Q: What does r²SCAN+rVV10 give for amorphous Al63Sc23Si14 oxynitride with 50% N (remark: a learned potential made the glass)?
A: The Cahill minimum lattice thermal conductivity at 300 K is 1.4 W/mK, the high-temperature amorphous limit of thermal conductivity (Cahill–Pohl) is 1.9 W/mK, the longitudinal acoustic velocity is 8.44 km s⁻¹ and the transverse sound velocity v_t is 4.69 km s⁻¹.

Task: estimate the r²SCAN+rVV10 result for amorphous indium-tellurium (11 at.% In and 89 at.% Te) (remark: a learned potential made the glass; its conductivities tend to be high).
Answer: Cahill minimum lattice thermal conductivity at 300 K 0.22 W/mK, high-temperature amorphous limit of thermal conductivity (Cahill–Pohl) 0.22 W/mK, longitudinal acoustic velocity 2.14 km s⁻¹ and transverse sound velocity v_t 1.15 km s⁻¹